NiSi2O5 in Pbcn, no. 60
functional: r2SCAN+U
formation enthalpy: -2.6 eV atom⁻¹

KPd2S3 in R-3m
functional: r²SCAN
formation enthalpy: -0.7 eV atom⁻¹